## cubic ScB3N4 in P-43m, #215, P-42m-type ordering
r2SCAN results
remark: doubtful: a label or description may not fit the structure that was computed
extinction coefficient at 193 nm: 1.156